Task: estimate the HSE06+BSE result for rubidium lutetium scandium sulfide (Rb$_2$LuScS$_4$) (P$\bar{3}$m1) (remark: doubtful).
Answer: lowest direct exciton binding energy 0.569 eV, lowest optically allowed excitonic transition energy 3.010 eV and refractive index at 589 nm including excitonic effects 2.489

Q: What does HSE06+BSE give for BaOBr (C2/m)?
A: The lowest direct exciton binding energy is 2.347 eV.

When unstrained SiO2 (amorphous, fused silica) is measured, the refractive index is 1.55 (at 200 nm). When unstrained SiO2 (α-quartz, P3121) is measured, the exciton binding energy is 0.6 eV (single crystal, approximate, absorption edge minus first exciton peak).
Task: estimate the HSE06+BSE result for silicon dioxide (Ibam) (under biaxial strain of -2.4% in the (010) plane).
Answer: lowest direct exciton binding energy 1.084 eV and refractive index at 589 nm including excitonic effects 1.608

Q: What does HSE06+BSE give for 2H-cuprous chromite (↑↓↑↓ spin order)?
A: The lowest direct exciton binding energy is 1.217 eV.